First-principles data

ZrNiIrIn (F-43m) by DFT (r2SCAN) => d ln M/d ln V 1.18, K 178 GPa
Ti2IrPt (P4/mmm) by DFT (r2SCAN) => d ln M/d ln V 0.94, K 223 GPa
monoclinic MnRhS4Ti (Cm) by DFT (r2SCAN) => d ln M/d ln V 0.58, K 77.9 GPa
tetragonal Cr3IrRh4 (I4/mmm) by DFT (r2SCAN) => d ln M/d ln V 1.49, K 215 GPa
Ti2NiIr2AuAl2 (P-4m2) by DFT (r2SCAN) => d ln M/d ln V 0.61, K 202 GPa
tetragonal NiPt9V2 (P4/mmm) by DFT (r2SCAN) => d ln M/d ln V 1.71, K 250 GPa
tetragonal VZn3Zr4 (P4/mmm) by DFT (r2SCAN) => d ln M/d ln V 0.82, K 112 GPa
W3Mo2Cr (Cmmm) by DFT (r2SCAN) => d ln M/d ln V 20.8, K 291 GPa